* WKF7 (space group R3): r2SCAN+U magnetic moment 0.00 μB per formula unit